Simulation summary

LDA run on KMgCuS2 (P2/c, #13), sheared by +1.5% between the [001] and [010] axes finished: theoretical minimum direct band gap = 2.489 eV
r2SCAN+rVV10 run on Cs2CdI3Br (Immm, #71) finished: E_hull = 21 meV/atom, cohesive energy (E_coh) = 2.66 eV per atom, density = 4.52 g/cc, formation energy per atom including spin-orbit coupling = -1.403 eV per atom
r2SCAN run on Sc3RuGa3 (C2/m) finished: dNN(Ru–Ga) = 2.45 Å, Ga–Ga nearest-neighbor distance = 2.59 Å, dNN(Sc–Ru) = 2.72 Å, dNN(Sc–Ga) = 2.83 Å
r2SCAN run on ScHf3 (P63/mmc, #194) finished: elongation of the equilibrium crystal shape = 1.08, equilibrium crystal shape (ECS) flatness = 1, proportion of the equilibrium particle surface occupied by the dominant facet type = 41 %, weighted surface energy γ̄ (Wulff shape) = 1.87 J/m², nanoparticle formation energy (size 5 nm) = 0.333 eV per atom, sphericity of the Wulff shape = 0.97